Computed values

Formula  Space group  Theory  Poisson's ratio (Hill average)  Longitudinal speed of sound in a polycrystal [km/s]  Transverse speed of sound in a polycrystal [km/s]  Elastic Debye temperature [K]
AgAu2Sn  Pm  PBEsol  0.445  2.966  0.938  118.9
AuLaPdPt  Pmmm  PBEsol  0.387  3.594  1.542  195.0